Simulation summary

1. tetragonal YbRhIn5 (P4/mmm): r2SCAN calculated bandgap energy 0.00 eV
2. orthorhombic Al2VO4 (Imma): r2SCAN+U calculated bandgap energy 1.72 eV
3. tetragonal TiFePt2 (P4/mmm): r2SCAN calculated bandgap energy 0.00 eV
4. cubic CeAg2Cd (Fm-3m): PBEsol calculated bandgap energy 0.00 eV
5. rhombohedral Mg2GaBiO6 (R3): PBEsol calculated bandgap energy 1.36 eV
6. C5H7I3N2 (P-1): r2SCAN+rVV10 calculated bandgap energy 1.75 eV
7. orthorhombic LaTaO4 (Pbca), ε_biax = +2.4% in the (001) plane, all other strains zero: DD-r2SCANH calculated bandgap energy 5.32 eV
8. CeCuH4 (Ama2): HSE06 calculated bandgap energy 0.00 eV
9. trigonal TiMo2S8 (P-3m1), 1 GPa: GFN1-xTB (tight binding) calculated bandgap energy 0.60 eV
10. VPt3 (P63/mmc), (0001) surface, 8.9 Å film: HSE06 calculated bandgap energy 0.00 eV
11. triclinic ZnIn2Te3Se (P1): HSE06 calculated bandgap energy 1.65 eV
12. triclinic TlUH2Br8 (P-1): r2SCAN+rVV10 calculated bandgap energy 1.52 eV